When SrLaPd₂P₂ in #194 is calculated with r²SCAN, the bulk modulus is 91 GPa.